Calculated properties

HfY3SrN5 (space group Immm, #71) by DFT-r2SCAN -> formation energy from the elements -1.80 eV/atom
Y2Te2O7 (space group P2/c, #13) by DFT-r2SCAN -> formation energy from the elements -2.37 eV/atom
TaAlSi (space group Fdd2) by DFT-r2SCAN -> formation energy from the elements -0.38 eV/atom
Nb2OTe4Cl10 (space group P-1) by r2SCAN+rVV10 -> formation energy from the elements -1.27 eV/atom
Ge2SbAsSe2 (space group P3m1, #156) by r2SCAN+rVV10 -> formation energy from the elements -0.13 eV/atom
sodium arsenide (Na3As) (space group P63/mmc, #194) by DFT-r2SCAN -> formation energy from the elements -0.55 eV/atom; vs experiment: formation enthalpy = -217.7 kJ/mol
Pb4MgS5 (space group R-3m, #166) by DFT-r2SCAN -> formation energy from the elements -0.85 eV/atom
ZrZn2N2 (space group P-3m1, #164) by SG4 -> formation energy from the elements -0.60 eV/atom